Computed values

Task: estimate the r²SCAN+rVV10 result for monoclinic Ga2TeSe2 [No. 9].
Answer: net magnetic moment per formula unit 0.00 μB

Q: What does DFT-PBEsol give for orthorhombic Sc6Co3In2Ga [No. 65] (remark: another spin order may be lower)?
A: The net magnetic moment per formula unit is 1.69 μB.